r2SCAN+rVV10 gives NdTe2Tl [No. 166] a phonon contribution to the entropy (T = 50 K) of 47.6 J/(mol K), a phonon contribution to the entropy (T = 100 K) of 101.6 J/(mol K), a phonon contribution to the entropy (T = 200 K) of 166.0 J/(mol K), a phonon contribution to the entropy (T = 298 K) of 204.8 J/(mol K), a phonon contribution to the entropy (T = 600 K) of 274.0 J/(mol K) and a phonon contribution to the entropy (T = 1000 K) of 325.2 J/(mol K). PBEsol+DMFT gives AgCo4Nb [No. 216] a Sommerfeld constant of 45.510 mJ/(mol K²). r²SCAN gives CrTa2 [No. 63] an E above hull of 93 meV/atom, an atomization energy per atom of 6.38 eV/atom, a DOS at the Fermi level of 0.89 per eV per atom, a Sommerfeld constant without mass enhancement of 6.27 mJ/(mol K²), a crystal density of 14.47 g/cm^3 and a formation energy with SOC of 0.077 eV/atom. r²SCAN gives InLa3Mg2 [No. 123] an E above hull of 34 meV/atom, an atomization energy per atom of 3.23 eV/atom, a DOS at the Fermi level of 1.16 per eV per atom, a Sommerfeld constant without mass enhancement of 16.38 mJ/(mol K²) and a crystal density of 5.11 g/cm^3. r²SCAN predicts that InPd2Y2 [No. 127] has an E above hull of 0.0 meV/atom, an atomization energy per atom of 4.69 eV/atom, a DOS at the Fermi level of 0.51 per eV per atom, a Sommerfeld constant without mass enhancement of 6.05 mJ/(mol K²) and a crystal density of 7.63 g/cm^3. PBEsol+DMFT predicts that CCr [No. 194] has a Sommerfeld constant of 3.164 mJ/(mol K²). r²SCAN gives Si2Yb [No. 191] an E above hull of 28 meV/atom, an atomization energy per atom of 4.32 eV/atom, a DOS at the Fermi level of 0.41 per eV per atom, a Sommerfeld constant without mass enhancement of 2.91 mJ/(mol K²), a crystal density of 6.95 g/cm^3 and a formation energy with SOC of -0.538 eV/atom. Experiment gives it a density of 7.54 g/cm³ (hexagonal). r²SCAN gives GaSi2V5 [No. 140] an E above hull of 37 meV/atom, an atomization energy per atom of 4.92 eV/atom, a DOS at the Fermi level of 0.40 per eV per atom, a Sommerfeld constant without mass enhancement of 7.52 mJ/(mol K²) and a crystal density of 5.94 g/cm^3. PBEsol+DMFT gives Mo2Ti [No. 227] a Sommerfeld constant of 4.395 mJ/(mol K²). r²SCAN gives B6Ni12Sr [No. 166] an E above hull of 0.0 meV/atom, an atomization energy per atom of 5.34 eV/atom, a DOS at the Fermi level of 0.47 per eV per atom, a Sommerfeld constant without mass enhancement of 21.1 mJ/(mol K²) and a crystal density of 7.39 g/cm^3. r²SCAN predicts that Ga3AlN4 [P-43m] has a phonon contribution to the entropy (T = 50 K) of 4.0 J/(mol K), a phonon contribution to the entropy (T = 100 K) of 21.6 J/(mol K), a phonon contribution to the entropy (T = 200 K) of 68.8 J/(mol K), a phonon contribution to the entropy (T = 298 K) of 115.2 J/(mol K), a phonon contribution to the entropy (T = 600 K) of 226.4 J/(mol K) and a phonon contribution to the entropy (T = 1000 K) of 321.6 J/(mol K). r2SCAN, quasi-harmonic to first order, at constant pressure, with the electrons' part, if any predicts that Ba3Nb16O23 [Cmmm] has a heat capacity at constant pressure at 300 K (r2SCAN) of 865 J/(mol K). PBEsol+DMFT predicts that N4ScTi3 [No. 65] has a Sommerfeld constant of 8.264 mJ/(mol K²). PBEsol+DMFT gives L10 CoPt [No. 123] (under biaxial strain of +3% in the (001) plane) a Sommerfeld constant of 47.20 mJ/(mol K²). r²SCAN gives N3Sc2Zr [No. 71] an E above hull of 0.0 meV/atom, an atomization energy per atom of 6.83 eV/atom, a DOS at the Fermi level of 0.19 per eV per atom, a Sommerfeld constant without mass enhancement of 2.70 mJ/(mol K²) and a crystal density of 5.33 g/cm^3. r²SCAN gives YScS3 [Pnma] a CV,m at 50 K of 25.0 J/(mol K), a CV,m at 100 K of 64.0 J/(mol K), a CV,m at 200 K of 101.5 J/(mol K), a CV,m at 298 K of 113.5 J/(mol K), a CV,m at 600 K of 121.5 J/(mol K) and a CV,m at 1000 K of 123.5 J/(mol K). PBEsol+DMFT gives Rh2Co [C2/m] (+1.5% uniaxial strain along [010], other dimensions held) a Sommerfeld constant of 30.27 mJ/(mol K²). PBEsol+DMFT predicts that the (100) surface of Ga2Hf2Ti [No. 127] (film thickness 10.4 Å) has a Sommerfeld constant of 24.755 mJ/(mol K²). r²SCAN gives CrCuS4Zr [No. 8] a CV,m at 50 K of 36.4 J/(mol K), a CV,m at 100 K of 87.5 J/(mol K), a CV,m at 200 K of 140.0 J/(mol K), a CV,m at 298 K of 157.5 J/(mol K), a CV,m at 600 K of 170.1 J/(mol K) and a CV,m at 1000 K of 172.9 J/(mol K). r2SCAN, harmonic, at constant volume gives Al5Ga6MgNb3O24 [No. 8] an isochoric heat capacity at 298 K from r2SCAN harmonic lattice dynamics of 686 J/(mol K). r²SCAN predicts that Al3Au2HfIrTi2 [No. 38] has an E above hull of 20 meV/atom, an atomization energy per atom of 5.22 eV/atom, a DOS at the Fermi level of 0.53 per eV per atom, a Sommerfeld constant without mass enhancement of 11.34 mJ/(mol K²), a crystal density of 10.28 g/cm^3 and a formation energy with SOC of -0.753 eV/atom. r²SCAN gives IrPt5Ti6 [No. 12] an E above hull of 21 meV/atom, an atomization energy per atom of 6.28 eV/atom, a DOS at the Fermi level of 0.58 per eV per atom, a Sommerfeld constant without mass enhancement of 16.4 mJ/(mol K²), a crystal density of 13.17 g/cm^3 and a formation energy with SOC of -0.967 eV/atom. r²SCAN predicts that CuNiSe2 [No. 2] has an E above hull of 33 meV/atom, an atomization energy per atom of 3.66 eV/atom, a DOS at the Fermi level of 0.37 per eV per atom, a Sommerfeld constant without mass enhancement of 3.52 mJ/(mol K²) and a crystal density of 6.47 g/cm^3. PET-MAD, harmonic, on a structure that the potential relaxed and DFT didn't gives GaO6SbTi [No. 18] an upper-to-lower edge frequency ratio of the lowest phonon band gap (machine-learning potential, 1 if no gap) of 1, a zero-point vibrational energy (ZPVE) from a machine-learning interatomic potential of 72.9 meV/atom and a S_vib (298 K, MLIP) of 151.2 J/(mol K). r²SCAN predicts that CuSn2Sr [No. 63] has a phonon contribution to the entropy (T = 50 K) of 27.6 J/(mol K), a phonon contribution to the entropy (T = 100 K) of 73.2 J/(mol K), a phonon contribution to the entropy (T = 200 K) of 134.4 J/(mol K), a phonon contribution to the entropy (T = 298 K) of 172.8 J/(mol K), a phonon contribution to the entropy (T = 600 K) of 241.6 J/(mol K) and a phonon contribution to the entropy (T = 1000 K) of 292.4 J/(mol K). PBEsol+DMFT gives Br3IO2Ru2 [No. 1] a Sommerfeld constant of 9.920 mJ/(mol K²). PBEsol+DMFT predicts that MoMnAs [P-43m] has a Sommerfeld constant of 2.463 mJ/(mol K²). PBEsol+DMFT predicts that Cl4Mo [No. 12] has a Sommerfeld constant of 14.120 mJ/(mol K²). r2SCAN+rVV10 gives Sc2BiTe [R-3m] an E above hull of 41 meV/atom, an atomization energy per atom of 4.46 eV/atom, a DOS at the Fermi level of 0.54 per eV per atom, a Sommerfeld constant without mass enhancement of 5.12 mJ/(mol K²), a crystal density of 6.81 g/cm^3 and a formation energy with SOC of -1.071 eV/atom. PBEsol+DMFT gives Nb4N5 [I4/m] a Sommerfeld constant of 4.428 mJ/(mol K²). PBEsol+DMFT predicts that TiVN [P4/nmm] has a Sommerfeld constant of 4.971 mJ/(mol K²). r²SCAN gives B2GeIr5Mn2 [No. 127] an E above hull of 0.0 meV/atom, an atomization energy per atom of 6.27 eV/atom, a DOS at the Fermi level of 0.16 per eV per atom, a Sommerfeld constant without mass enhancement of 3.9 mJ/(mol K²), a crystal density of 15.13 g/cm^3 and a formation energy with SOC of -0.409 eV/atom.